In5AgCa6 (P2/m) was studied in r²SCAN, where its bare Drude plasma energy equals 5.14 eV, its lowest principal unscreened plasma frequency equals 4.77 eV, its first (lowest) plasmon energy equals 10.55 eV, its quasi-static Q_LSPR (−ε1/ε2) at 633 nm equals 0.58, its solar-weighted absorptance of an optically thick sample equals 33 % and its daylight transmission at 10 nm thickness equals 36 %.

BaPdGaSn (R3m) was studied in r²SCAN, where its bare Drude plasma energy equals 4.17 eV, its lowest principal unscreened plasma frequency equals 2.93 eV, its first (lowest) plasmon energy equals 10.99 eV, its quasi-static Q_LSPR (−ε1/ε2) at 633 nm equals 0.15, its solar-weighted absorptance of an optically thick sample equals 48 % and its daylight transmission at 10 nm thickness equals 44 %.